DFT results

At the HSE06 level, CaTa₂O₄ in Pnnm shows a magnetic moment of 0.00 μB/atom.
According to r2SCAN+rVV10, Er₂AsBr₂ in P3̄m1 has a formation energy of -1.95 eV/atom.
At the a fit to the RPA's screening (on r2SCAN's bands) level, BaO₃ in Aea2 shows an inverse range of the screening of 1.37 Å⁻¹.
According to r2SCAN, dimolybdenum nitride in R3̄m has a nearest neighbours (Mo–N) of 2.15 Å.
At the RPA, on RPBE's structures level, the (100) surface of Hf5N2 in C2/c shows an adsorption energy of CO in the RPA of -2.11 eV.
At the r2SCAN level, ZnIn₂GeN₄ in I4̄2m shows an electron mass (in the ab plane) of 0.099 m_e and an electron mass (along c) of 0.11 m_e.
At the r2SCAN+rVV10 level, C₁₄H₈AuFeN₇ in C2/m shows a hole mass (along c) of 1.7 m_e, a hole mass (normal to the bc plane) of 6.5 m_e and a hole mass (along b) of 8.6 m_e.
According to r2SCAN, Co3PtN in Pm-3m has a density of states within about 0.2 eV of the Fermi level of 0.783 states/eV per atom, a spin polarisation near the Fermi level of -79.99 % and a largest spin moment on one atom of 1.748 μB.